{"formula": "Ni3In", "sg": "P63/mmc", "xc": "DFT (PBEsol)", "density [g/cm³]": 9.66, "energy above competing phases [meV/atom]": 18, "states at Fermi level [per eV per atom]": 1.15}
{"formula": "Th7Os3", "sg": "P63mc", "xc": "r2SCAN meta-GGA", "interband ε2 (3 eV)": 16, "interband ε2 (5 eV)": 10}
{"formula": "KNOF2", "sg": "Pnma", "xc": "r2SCAN meta-GGA", "volume [Å³ per atom]": 15.7}
{"formula": "Al2Rh4O9", "sg": "P-3c1", "xc": "HSE06 hybrid DFT", "net moment [μB per atom]": 0.00}
{"formula": "LaRuSb2", "sg": "P4/nmm", "xc": "r2SCAN+rVV10", "mean Bader basin volume (La) [Å³]": 22.3, "mean Bader basin volume (Ru) [Å³]": 19.5, "mean Bader basin volume (Sb) [Å³]": 29.2}
{"formula": "Fr2NaTlI6", "sg": "Fm-3m", "xc": "r2SCAN+rVV10", "distance to the next valence band [eV]": 0.00}
{"formula": "Ge3Si3C2", "sg": "Pmm2", "case": "under 3 GPa", "xc": "r2SCAN meta-GGA", "lowest optical phonon at the zone centre (negative if imaginary) [cm⁻¹]": 93.30}
{"formula": "Ni5GeSb", "sg": "P4/mmm", "xc": "r2SCAN meta-GGA", "elastic constant (C11) [GPa]": 222, "elastic constant (C12) [GPa]": 122, "elastic constant (C13) [GPa]": 157, "elastic constant (C33) [GPa]": 246, "elastic constant (C44) [GPa]": 85.4, "elastic constant (C66) [GPa]": 83.9}
{"formula": "Zr2Ni9Sb", "sg": "P4/mmm", "xc": "r2SCAN meta-GGA", "field gradient Vzz (Zr) [×10²¹ V/m²]": 0.38, "field gradient's asymmetry (Zr)": 0.00, "quadrupole coupling size (Zr) [MHz]": 1.63, "highest NQR line (Zr) [MHz]": 0.490, "field gradient Vzz (Sb) [×10²¹ V/m²]": 3.62, "field gradient's asymmetry (Sb)": 0.00}
{"formula": "TiTaSn4", "sg": "I4/mcm", "xc": "r2SCAN meta-GGA", "unscreened plasma energy of free electrons [eV]": 3.64, "least unscreened plasma energy over polarisations [eV]": 3.30, "lowest plasmon [eV]": 15.80, "sunlight absorbed by an opaque piece [%]": 44, "daylight through a 10 nm film [%]": 25, "width of hyperbolic range [eV]": 0.00}
{"formula": "MnGeO4", "sg": "P2/c", "xc": "r2SCAN meta-GGA", "free path beyond which half of the heat is carried at 300 K by the Boltzmann equation in r2SCAN [nm]": 100.0, "share of the heat-carrying phonons' scattering that is by four-phonon collisions at 300 K by the Boltzmann equation in r2SCAN [%]": 1.8}
{"formula": "SrPb3Sn2Se6", "sg": "C2/m", "xc": "r2SCAN+rVV10", "energy above hull [meV/atom]": 28, "cohesive energy [eV/atom]": 3.73, "density [g/cm³]": 6.88, "formation energy with spin-orbit coupling [eV/atom]": -0.809}
{"formula": "YSn2", "sg": "Cmcm", "xc": "r2SCAN meta-GGA", "mean phonon frequency (Y) [cm-1]": 132, "mean phonon frequency (Sn) [cm-1]": 101}
{"formula": "PtI3", "sg": "C2/c", "case": "interstitial H, in the growth that favours it most", "xc": "r2SCAN+rVV10 with HSE06 band edges", "formation energy with Fermi level in mid gap [eV]": 0.84}
{"formula": "MnSiTe3", "sg": "R-3", "xc": "r2SCAN+rVV10", "resistivity times mean free path along worst axis [×10⁻¹⁶ Ω m²]": 55.1, "spin polarisation of current [%]": 100}
{"formula": "NaScPb2O6", "sg": "R3", "xc": "r2SCAN meta-GGA", "lattice constant a [Å]": 5.586, "lattice constant c [Å]": 14.74}